Calculated properties

TlBiTe2 (0001) (R-3m) with an InSe (0001) (R3m) overlayer by r2SCAN+rVV10 → work of separation 0.18 J/m², shortest distance across 3.25 Å, interface dipole 0.10 eV
Y2Ru2Al (Immm, #71) by r²SCAN → shear modulus 33.7 GPa, Young's modulus 92.0 GPa, Poisson ratio 0.36, density 6.75 g/cm³, hydrostatic bulk modulus 111 GPa, universal anisotropy index 0.92
VCoRhIr (Pmmm, #47) by r²SCAN (remark: metallic, and in good metals electrons carry most of the heat) → bulk over shear modulus 1.74, longitudinal sound speed 5.93 km/s, transverse sound speed 3.39 km/s, mean sound speed 3.76 km/s, Debye temperature 478 K, minimum lattice thermal conductivity 1.3 W/(m K)
L12 VIr3, (110) face by GGA-PBEsol → work function 4.76 eV